Simulation summary

Ni5Ir (Cmmm, no. 65) by DFT (r2SCAN) -> average atomic basin volume of nickel from Bader analysis 10.3 Å^3, average atomic basin volume of iridium from Bader analysis 15.9 Å^3
Ir3PtGa4 (P4/mmm, no. 123) by DFT (r2SCAN) -> average atomic basin volume of iridium from Bader analysis 17.9 Å^3, average atomic basin volume of platinum from Bader analysis 18.8 Å^3, average atomic basin volume of gallium from Bader analysis 10.2 Å^3
SrRhCu3 (Cmcm, no. 63) by DFT (r2SCAN) -> average atomic basin volume of strontium from Bader analysis 17.7 Å^3, average atomic basin volume of rhodium from Bader analysis 19.3 Å^3, average atomic basin volume of copper from Bader analysis 16.0 Å^3
Ba3Fe2InO9 (P-3m1, no. 164) by r2SCAN+U -> average atomic basin volume of barium from Bader analysis 20.7 Å^3, average atomic basin volume of iron from Bader analysis 6.9 Å^3, average atomic basin volume of indium from Bader analysis 10.8 Å^3, average atomic basin volume of oxygen from Bader analysis 12.2 Å^3
Cr5N6 (P63/mcm) by DFT (r2SCAN) -> average atomic basin volume of chromium from Bader analysis 7.3 Å^3, average atomic basin volume of nitrogen from Bader analysis 9.9 Å^3
Hf4AuPN2 (P-6m2, no. 187) by DFT (r2SCAN) -> average atomic basin volume of hafnium from Bader analysis 12.6 Å^3, average atomic basin volume of gold from Bader analysis 26.1 Å^3, average atomic basin volume of phosphorus from Bader analysis 20.2 Å^3, average atomic basin volume of nitrogen from Bader analysis 12.5 Å^3
Y3MnAlS7 (P63, no. 173) by DFT (r2SCAN) -> average atomic basin volume of yttrium from Bader analysis 14.6 Å^3, average atomic basin volume of manganese from Bader analysis 10.7 Å^3, average atomic basin volume of aluminum from Bader analysis 4.9 Å^3, average atomic basin volume of sulfur from Bader analysis 27.2 Å^3
CeWO4Br (Pc) by r2SCAN+U -> average atomic basin volume of cerium from Bader analysis 17.9 Å^3, average atomic basin volume of tungsten from Bader analysis 10.0 Å^3, average atomic basin volume of oxygen from Bader analysis 14.2 Å^3, average atomic basin volume of bromine from Bader analysis 31.0 Å^3
Y2Sc3Sn4 (P21/c, no. 14) by DFT (r2SCAN) -> average atomic basin volume of yttrium from Bader analysis 17.9 Å^3, average atomic basin volume of scandium from Bader analysis 12.9 Å^3, average atomic basin volume of tin from Bader analysis 38.0 Å^3
Ga3AsTeSe2 (Cm, no. 8) by r2SCAN+rVV10 -> average atomic basin volume of gallium from Bader analysis 16.1 Å^3, average atomic basin volume of arsenic from Bader analysis 28.7 Å^3, average atomic basin volume of tellurium from Bader analysis 35.8 Å^3, average atomic basin volume of selenium from Bader analysis 32.6 Å^3
TiFePtGa (F-43m, no. 216) by DFT (r2SCAN) -> average atomic basin volume of titanium from Bader analysis 9.3 Å^3, average atomic basin volume of iron from Bader analysis 13.1 Å^3, average atomic basin volume of platinum from Bader analysis 21.1 Å^3, average atomic basin volume of gallium from Bader analysis 12.5 Å^3
Mg2PtIn (P63/mmc, no. 194) by DFT (r2SCAN) -> average atomic basin volume of magnesium from Bader analysis 6.9 Å^3, average atomic basin volume of platinum from Bader analysis 39.9 Å^3, average atomic basin volume of indium from Bader analysis 24.7 Å^3